DFT results

r²SCAN predicts that trigonal Co₂Ga₂Sn intermetallic [P3̄m1] has a mean Bader basin volume (Co) of 13.2 Å³, a mean Bader basin volume (Ga) of 15.1 Å³ and a mean Bader basin volume (Sn) of 18.0 Å³. r²SCAN gives Y2MgSnN [P4/mmm] a mean Bader basin volume (Y) of 16.2 Å³, a mean Bader basin volume (Mg) of 6.8 Å³, a mean Bader basin volume (Sn) of 44.6 Å³ and a mean Bader basin volume (N) of 17.9 Å³. r²SCAN predicts that Sc4BiAsTe2 [P2/m] has a mean Bader basin volume (Sc) of 12.3 Å³, a mean Bader basin volume (Bi) of 38.6 Å³, a mean Bader basin volume (As) of 32.8 Å³ and a mean Bader basin volume (Te) of 38.5 Å³. r²SCAN gives tetragonal UAu₂Sn intermetallic [I4/mmm] a mean Bader basin volume (U) of 20.2 Å³, a mean Bader basin volume (Au) of 23.5 Å³ and a mean Bader basin volume (Sn) of 21.6 Å³. r²SCAN predicts that orthorhombic Ti₂IrZn₂ intermetallic [Cmmm] has a mean Bader basin volume (Ti) of 10.5 Å³, a mean Bader basin volume (Ir) of 22.4 Å³ and a mean Bader basin volume (Zn) of 15.5 Å³. r²SCAN+U gives rhombohedral Tl₂PuTa₃O₁₂ (thallium plutonium tantalum oxide) [R3̄m] a mean Bader basin volume (Tl) of 34.4 Å³, a mean Bader basin volume (Pu) of 12.9 Å³, a mean Bader basin volume (Ta) of 9.0 Å³ and a mean Bader basin volume (O) of 15.2 Å³. r²SCAN gives orthorhombic BaAg₃Ga₂ intermetallic [Cmcm] a mean Bader basin volume (Ba) of 28.6 Å³, a mean Bader basin volume (Ag) of 22.9 Å³ and a mean Bader basin volume (Ga) of 18.1 Å³. r²SCAN gives hexagonal Sc₄SiC₂Sb [P6̄m2] a mean Bader basin volume (Sc) of 10.5 Å³, a mean Bader basin volume (Si) of 28.1 Å³, a mean Bader basin volume (C) of 17.9 Å³ and a mean Bader basin volume (Sb) of 31.8 Å³. r²SCAN predicts that hexagonal Ca₂Pt₉Ga₆ intermetallic [P6/mmm] has a mean Bader basin volume (Ca) of 14.0 Å³, a mean Bader basin volume (Pt) of 23.4 Å³ and a mean Bader basin volume (Ga) of 13.1 Å³. r²SCAN predicts that CoInTaS3 [P21/m] has a mean Bader basin volume (Co) of 11.3 Å³, a mean Bader basin volume (In) of 27.1 Å³, a mean Bader basin volume (Ta) of 12.3 Å³ and a mean Bader basin volume (S) of 23.7 Å³. r²SCAN gives orthorhombic La₂PuS₅ (lanthanum plutonium sulfide) [Pnma] a mean Bader basin volume (La) of 20.4 Å³, a mean Bader basin volume (Pu) of 18.3 Å³ and a mean Bader basin volume (S) of 25.7 Å³. r²SCAN+rVV10 predicts that rhombohedral La₈As₃PSe₄ [R3̄m] has a mean Bader basin volume (La) of 23.1 Å³, a mean Bader basin volume (As) of 34.5 Å³, a mean Bader basin volume (P) of 32.8 Å³ and a mean Bader basin volume (Se) of 33.9 Å³. r²SCAN+rVV10 gives orthorhombic MgBr₂·H₂O [Pnma] a mean Bader basin volume (Mg) of 5.6 Å³, a mean Bader basin volume (O) of 18.9 Å³, a mean Bader basin volume (H) of 2.2 Å³ and a mean Bader basin volume (Br) of 37.2 Å³. r²SCAN predicts that monoclinic Pd₈AuGa₂ intermetallic [C2/m] has a mean Bader basin volume (Pd) of 15.6 Å³, a mean Bader basin volume (Au) of 17.9 Å³ and a mean Bader basin volume (Ga) of 11.2 Å³. r²SCAN predicts that tetragonal Nb₄GeB [P4/mcc] has a mean Bader basin volume (Nb) of 15.8 Å³, a mean Bader basin volume (Ge) of 17.6 Å³ and a mean Bader basin volume (B) of 11.6 Å³. r²SCAN+rVV10 predicts that tetragonal CuFr₅PoO₂ [P4/mmm] has a mean Bader basin volume (Fr) of 43.2 Å³, a mean Bader basin volume (Cu) of 25.5 Å³, a mean Bader basin volume (Po) of 64.2 Å³ and a mean Bader basin volume (O) of 17.2 Å³. r²SCAN predicts that hexagonal La₃Mg₃Ir₂Pd intermetallic [P6̄2m] has a mean Bader basin volume (La) of 22.9 Å³, a mean Bader basin volume (Mg) of 8.2 Å³, a mean Bader basin volume (Ir) of 35.6 Å³ and a mean Bader basin volume (Pd) of 41.4 Å³. r²SCAN+U+rVV10 predicts that MoP5O15 [P21/m] has a mean Bader basin volume (Mo) of 10.6 Å³, a mean Bader basin volume (P) of 2.9 Å³ and a mean Bader basin volume (O) of 16.9 Å³. r²SCAN predicts that IrPd3In4 [P4/mmm] has a mean Bader basin volume (Ir) of 20.5 Å³, a mean Bader basin volume (Pd) of 18.3 Å³ and a mean Bader basin volume (In) of 15.6 Å³. r²SCAN predicts that orthorhombic MgAg₂Zn intermetallic [Imm2] has a mean Bader basin volume (Mg) of 6.0 Å³, a mean Bader basin volume (Ag) of 21.9 Å³ and a mean Bader basin volume (Zn) of 16.8 Å³. r²SCAN predicts that LiNi3Si [Cmcm] has a mean Bader basin volume (Li) of 2.5 Å³, a mean Bader basin volume (Ni) of 12.3 Å³ and a mean Bader basin volume (Si) of 11.9 Å³. r²SCAN+rVV10 gives HgCdSnSe4 [I-4] a mean Bader basin volume (Hg) of 26.5 Å³, a mean Bader basin volume (Cd) of 21.8 Å³, a mean Bader basin volume (Sn) of 21.3 Å³ and a mean Bader basin volume (Se) of 31.9 Å³. r²SCAN predicts that Ca5Cu3 [P4/mmm] has a mean Bader basin volume (Ca) of 18.7 Å³ and a mean Bader basin volume (Cu) of 40.4 Å³. r²SCAN gives K2Al(IO3)6 [R-3] a mean Bader basin volume (K) of 19.5 Å³, a mean Bader basin volume (Al) of 3.2 Å³, a mean Bader basin volume (I) of 15.7 Å³ and a mean Bader basin volume (O) of 15.0 Å³. r²SCAN+rVV10 predicts that triclinic C₁₆H₂₂ORu [P1̄] has a mean Bader basin volume (Ru) of 13.2 Å³, a mean Bader basin volume (H) of 6.6 Å³, a mean Bader basin volume (C) of 8.8 Å³ and a mean Bader basin volume (O) of 19.0 Å³. r²SCAN+rVV10 predicts that monoclinic AuAlTe (gold aluminum telluride) [C2/m] has a mean Bader basin volume (Au) of 31.0 Å³, a mean Bader basin volume (Al) of 6.9 Å³ and a mean Bader basin volume (Te) of 35.0 Å³. r²SCAN+rVV10 predicts that dibasic lead sulfate (Pb₃O₆S) [P2₁/m] has a mean Bader basin volume (Pb) of 23.1 Å³, a mean Bader basin volume (S) of 3.6 Å³ and a mean Bader basin volume (O) of 14.6 Å³. r²SCAN gives orthorhombic BiLa₃O₄Cl₄ [Amm2] a mean Bader basin volume (La) of 18.8 Å³, a mean Bader basin volume (Bi) of 19.5 Å³, a mean Bader basin volume (O) of 12.7 Å³ and a mean Bader basin volume (Cl) of 26.8 Å³. r²SCAN predicts that monoclinic YbPb₂SbO₆ [C2/m] has a mean Bader basin volume (Pb) of 20.4 Å³, a mean Bader basin volume (Yb) of 11.8 Å³, a mean Bader basin volume (Sb) of 8.7 Å³ and a mean Bader basin volume (O) of 13.2 Å³. r²SCAN+rVV10 gives LiTlZn2Br6 [C2/c] a mean Bader basin volume (Li) of 4.0 Å³, a mean Bader basin volume (Tl) of 31.1 Å³, a mean Bader basin volume (Zn) of 14.1 Å³ and a mean Bader basin volume (Br) of 39.6 Å³. r²SCAN predicts that τ-boride Ni₂₁Tm₂B₆ has a mean Bader basin volume (Tm) of 12.6 Å³, a mean Bader basin volume (Ni) of 10.7 Å³ and a mean Bader basin volume (B) of 7.3 Å³. r²SCAN+U predicts that tetragonal PuOF [P4/nmm] has a mean Bader basin volume (Pu) of 18.2 Å³, a mean Bader basin volume (O) of 13.6 Å³ and a mean Bader basin volume (F) of 13.7 Å³.